DFT results

Y₂RhAuC [P4/mmm, No. 123]; r2SCAN; mean Bader basin volume (Y) 15.0 Å³; mean Bader basin volume (Rh) 21.9 Å³; mean Bader basin volume (Au) 31.3 Å³; mean Bader basin volume (C) 12.6 Å³
theta-Al₂O₃; r2SCAN; mean Bader basin volume (Al) 3.4 Å³; mean Bader basin volume (O) 13.4 Å³
AgCrHfS4 [Imma]; r2SCAN; mean Bader basin volume (Ag) 21.3 Å³; mean Bader basin volume (Cr) 10.1 Å³; mean Bader basin volume (Hf) 12.3 Å³; mean Bader basin volume (S) 24.7 Å³
FrAuPo [Pmma, No. 51]; r2SCAN+rVV10; mean Bader basin volume (Fr) 44.3 Å³; mean Bader basin volume (Au) 31.4 Å³; mean Bader basin volume (Po) 49.4 Å³
La2ZnIn2 [C2/m]; r2SCAN; mean Bader basin volume (La) 26.8 Å³; mean Bader basin volume (Zn) 22.6 Å³; mean Bader basin volume (In) 32.7 Å³
Cs₃VBr₇ [P4/mbm, No. 127]; r2SCAN+U+rVV10; mean Bader basin volume (Cs) 39.4 Å³; mean Bader basin volume (V) 9.2 Å³; mean Bader basin volume (Br) 38.8 Å³
Sc4CoAl [F-43m]; r2SCAN; mean Bader basin volume (Sc) 14.6 Å³; mean Bader basin volume (Co) 30.0 Å³; mean Bader basin volume (Al) 29.4 Å³
Rb₃La₃PaS₈ [R3̄m, No. 166]; r2SCAN+rVV10; mean Bader basin volume (Rb) 28.8 Å³; mean Bader basin volume (La) 21.7 Å³; mean Bader basin volume (Pa) 20.5 Å³; mean Bader basin volume (S) 35.6 Å³
BiNi₂ScO₆ [R3, No. 146]; r2SCAN+U; mean Bader basin volume (Bi) 12.8 Å³; mean Bader basin volume (Ni) 8.9 Å³; mean Bader basin volume (Sc) 8.6 Å³; mean Bader basin volume (O) 12.4 Å³
MgPt7 [Fm-3m]; r2SCAN; mean Bader basin volume (Mg) 4.9 Å³; mean Bader basin volume (Pt) 16.7 Å³
C₁₆H₁₁N₅O₇ [P1̄, No. 2]; r2SCAN+rVV10; mean Bader basin volume (C) 9.7 Å³; mean Bader basin volume (H) 5.2 Å³; mean Bader basin volume (O) 15.8 Å³; mean Bader basin volume (N) 9.7 Å³
Ag2Au3Zn2 [Immm]; r2SCAN; mean Bader basin volume (Ag) 16.3 Å³; mean Bader basin volume (Au) 19.7 Å³; mean Bader basin volume (Zn) 12.6 Å³
NaPtCd₂ [Fm3̄m, No. 225]; r2SCAN; mean Bader basin volume (Na) 7.8 Å³; mean Bader basin volume (Pt) 26.4 Å³; mean Bader basin volume (Cd) 20.2 Å³
B1 NaI; r2SCAN+rVV10; mean Bader basin volume (Na) 10.2 Å³; mean Bader basin volume (I) 55.2 Å³
Ag₈Ga₃ [C2/m, No. 12]; r2SCAN; mean Bader basin volume (Ag) 17.6 Å³; mean Bader basin volume (Ga) 14.9 Å³
K₄SrU₃O₁₂ [Im3̄m, No. 229]; r2SCAN; mean Bader basin volume (K) 19.3 Å³; mean Bader basin volume (Sr) 16.2 Å³; mean Bader basin volume (U) 14.3 Å³; mean Bader basin volume (O) 16.1 Å³
HfIrPt [Cmcm]; r2SCAN; mean Bader basin volume (Hf) 11.9 Å³; mean Bader basin volume (Ir) 18.9 Å³; mean Bader basin volume (Pt) 19.6 Å³
SrPbZn2F8 [I-4]; r2SCAN; mean Bader basin volume (Sr) 16.0 Å³; mean Bader basin volume (Pb) 19.9 Å³; mean Bader basin volume (Zn) 10.2 Å³; mean Bader basin volume (F) 14.9 Å³
ScCr₂Ga₄ [I4/mmm, No. 139]; r2SCAN; mean Bader basin volume (Sc) 11.9 Å³; mean Bader basin volume (Cr) 12.9 Å³; mean Bader basin volume (Ga) 18.2 Å³
Ti2FePdCu2Al2 [P-4m2]; r2SCAN; mean Bader basin volume (Ti) 10.0 Å³; mean Bader basin volume (Fe) 18.1 Å³; mean Bader basin volume (Pd) 22.0 Å³; mean Bader basin volume (Cu) 16.1 Å³; mean Bader basin volume (Al) 8.7 Å³
Ca₂ZnP [Amm2, No. 38]; r2SCAN; mean Bader basin volume (Ca) 15.0 Å³; mean Bader basin volume (Zn) 29.7 Å³; mean Bader basin volume (P) 33.8 Å³
Sn₆PTe₃Se₂ [C2/m, No. 12]; r2SCAN+rVV10; mean Bader basin volume (Sn) 23.8 Å³; mean Bader basin volume (P) 26.1 Å³; mean Bader basin volume (Te) 35.8 Å³; mean Bader basin volume (Se) 29.6 Å³
MnNiAl2 [P4/mmm]; r2SCAN; mean Bader basin volume (Mn) 15.7 Å³; mean Bader basin volume (Ni) 18.3 Å³; mean Bader basin volume (Al) 8.4 Å³
Y₃CuAl₄ [Pmmn, No. 59]; r2SCAN; mean Bader basin volume (Y) 18.0 Å³; mean Bader basin volume (Cu) 24.1 Å³; mean Bader basin volume (Al) 24.4 Å³